[r2SCAN+D4] Bi2O3 (Pnma): conventional cell volume (Z = 4) = 354.6 Å³, volume per atom = 17.73 Å³
[DFT (r2SCAN)] TiSiC₂ (#186): conventional cell volume = 93.56 Å³, number of formula units Z = 2
[DFT (r2SCAN)] Pb₈Te₇Se (#42): conventional cell volume = 2207 Å³, number of atoms in the cell = 64
[DFT (PBEsol)] Sn₂Al₃CoSc₃ (#189): conventional cell volume = 167.0 Å³, number of formula units Z = 1, volume per atom = 18.55 Å³
[DFT (r2SCAN)] CoPd6Au (P4/mmm): conventional cell volume = 119.4 Å³, number of atoms in the cell = 8, volume per atom = 14.92 Å³
[DFT (LDA)] CuPt-ordered GaInSb₂ (#160): conventional cell volume (hexagonal axes, 12 atoms) = 364.4 Å³
[DFT (LDA)] SrN₂ (#139): conventional cell volume = 85.63 Å³, number of atoms in the cell = 6
[DFT (PBE)] Al₃Pt (#65): conventional cell volume (Z = 2) = 123.3 Å³, volume per atom = 15.41 Å³